With r²SCAN, we obtain for SrNiF6 [No. 166] a unit cell volume (hexagonal axes, 24 atoms) of 289.7 Å³. Calculations on Bi2I4O13 [No. 19] with PBEsol yield a unit cell volume of 1173 Å³ and a number of formula units Z of 4.